Task: estimate the r²SCAN result for Hf4TeS (No. 194).
Answer: volume of the unit cell 255.4 Å³ and number of formula units Z 2